Computed values

[r2SCAN+U shifted to the HSE06 gap] ScCr(BO3)2 (R-3, #148): long-wavelength limit of the optical refractive index n∞ = 1.89, optical dielectric constant = 3.58, index of refraction n for 589 nm light = 1.92, optical birefringence (λ → ∞) = 0.069, birefringence Δn at 589 nm = 0.073, νd = 43
[DFT-r2SCAN] NdZnB5O10 (P2_1/c, #14): number of electrons in occupied 2p states per O atom = 4.9, occupied O 2p band center relative to the valence band maximum = -3.04 eV
[optB88-vdW] Au3Ag (Cmmm, #65): mean density of states in a window of roughly ±0.2 eV centred on EF = 0.298 states/eV per atom, average Fermi velocity = 11.97 10⁵ m/s
[DFT-r2SCAN] (10-10)-oriented Sr2MgH6 surface (P-3m1, #164), outermost layer H, subsurface Sr: surface energy γ = 0.74 J/m²
[DFT-r2SCAN] YAu2Zn9 (I4_1/amd, #141): Y 4d projected DOS at the Fermi level (states/eV per Y atom) = 0.81, Au 5d projected DOS at the Fermi level (states/eV per Au atom) = 0.049, Zn 3d projected DOS at the Fermi level (states/eV per Zn atom) = 0.005
[DFT-r2SCAN] (021)-oriented LaCuZn2 surface (Cmcm, #63), outermost layer La, subsurface Zn: work function φ = 2.94 eV
[r2SCAN+rVV10] R3m Sb2TeSe2(0001) on F-43m ZnTe(110): separation work = 0.19 J/m², smallest cross-interface atomic separation = 3.66 Å
[DFT-r2SCAN] RhCo5 (P4/mmm): mean atomic volume = 11.5 Å3/atom
[r2SCAN+rVV10] tin telluride (Pnma, #62), (100) biaxial strain, ε = +1.6%: longest Te bond length in the first coordination shell = 2.998 Å, strain perpendicular to the (100) plane = -0.586 %
[r2SCAN+U] Ra2CuGe2O7 (P-421m): magnetization M = 0.00 μ_B/atom
[DFT-r2SCAN] SrLaPd2In4 (Amm2, #38): absorption cross section per particle volume (C_abs/V) for a small sphere immersed in water, 400 to 700 nm = 17 μm²/μm³, absorption cross section per particle volume (C_abs/V) for a small sphere immersed in water, 700 to 1350 nm = 6.2 μm²/μm³
[r2SCAN+U] (101)-oriented Cs2NiO4 surface (Pnma, #62), without spin polarization (remark: may be polar): surface energy γ = 0.24 J/m²
[DFT-r2SCAN] non-crystalline N0.5714Si0.4286, F interstitial, mean across sites, Fermi energy at the valence band edge, with molecular F2 as the reference state (remark: the same calculation in HSE06 failed its lab check in oxides; a learned potential made the glass): E_form for charge state 0 = -1.63 eV, E_form for charge state -1 = -1.53 eV
[r2SCAN+rVV10] C6H16N2S4W (P-1, #2): me* = 2.30 m₀
[DFT-r2SCAN] Cr2PN3 (Cmc2_1, #36): computed E_gap = 0.23 eV
[DFT-r2SCAN] double perovskite Sr2MgReO6: Curie temperature (Tc) = 284 K, molecular-field ordering temperature = 369 K, θCW = 369 K, magnon band width = 288 meV; vs lab value: Curie-Weiss temperature -426 K (double perovskite)
[r2SCAN+rVV10] 1L lead iodide in contact with cobalt disilicide (110): unrelaxed work of separation W_sep = 0.254 J/m², interlayer distance = 3.494 Å, work function Φ of the contact = 4.976 eV, VL shift on addition of the two-dimensional layer = -0.322 eV
[DFT-r2SCAN] HfZr2 (Cmcm, #63): mean atomic volume = 23.1 Å3/atom
[r2SCAN+rVV10] non-crystalline Se55Te23Ge22 (remark: a learned potential made the glass; this method failed its lab check; its conductivities tend to be low): κAF at 300 K = 0.130 W/mK, Dth at 300 K = 0.106 mm²/s
[DFT-r2SCAN] LaNiAu2 (Cmcm): nearest-neighbour bond length d(Ni–Au) = 2.66 Å, nearest-neighbour bond length d(La–Ni) = 2.82 Å
[DFT-r2SCAN] Rb2NaCo(CN)6 (P21/c): elastic modulus c46 = 0.5 GPa
[optPBE-vdW] YRh4Si2 (P42/mnm): mean density of states in a window of roughly ±0.4 eV centred on EF = 0.654 states/eV per atom
[DFT-HSE06] non-crystalline Ga40O60, substitutional Si impurity at the Ga site (remark: this method missed its lab check; a learned potential made the glass; only 2 of 6 sites gave a value): σ[ε_vert(-1→0) − E_VBM] over sites = 0.87 eV
[DFT-r2SCAN] SrPdSn2Si (I4mm, #107): mean atomic volume = 23.5 Å3/atom